compound & space group & method & result \\
\hline
C₁₀H₁₀N₈O₆S & C2/c, No. 15 & r2SCAN+rVV10 & effective hole mass along a direction tilted 4° from the c axis 21 m_e \\
Ru-Ir-Ga compound Ru₂IrGa₄ & I4/mmm, No. 139 & r²SCAN & abs(CQ) for Ga 41.8 MHz; highest-frequency Ga NQR line 20.9 MHz \\